DFT results

We ran r²SCAN+rVV10 on AgAcSe₂ (R3̄m, rhombohedral) and found that its conventional cell volume (hexagonal axes, 12 atoms) is 325.4 Å³ and its volume per atom is 27.12 Å³.